First-principles data

| Crystal | Symmetry | System | Functional | Result |
|---|---|---|---|---|
| Sm3MnGaS7 | P6_3, no. 173 | (10-10) slab, outermost layer half a layer of Mn, subsurface 2 S | r2SCAN | outer atoms move out from slab middle (Mn) -0.37 Å |
| NbPtSi | Pnma, no. 62 | (210) slab, outermost layer Si, subsurface Nb | r2SCAN | outer atoms move out from slab middle (Si) -0.03 Å |
| B2 barium selenide | - | (111) slab, outermost layer half a layer of Se, subsurface Ba | r²SCAN+rVV10 | outer atoms move out from slab middle (Se) -0.03 Å |
| palladium silicide (Pd2Si) | P4/nmm, no. 129 | (100) slab, outermost layer Pd2Si, subsurface Pd2Si | r2SCAN | outer atoms move out from slab middle (Si) -0.11 Å |